First-principles data

formula, theory, calculated bandgap of the first layer [eV], calculated bandgap of the second layer [eV]
"interface of LaLu0.5Al0.5O3 with KNb0.25Ta0.75O3, strained to KNb0.25Ta0.75O3 (001)", a dielectric-dependent hybrid + spin-orbit coupling, 6.486, 3.450